formula & symmetry & functional & result \\
\hline
BiMoN$_3$ & No. 63 & r2SCAN & conventional cell volume (Z = 4) 291.6 Å³ \\
Al2CS & P-3m1 & r2SCAN & volume of the unit cell (Z = 2) 127.0 Å³ \\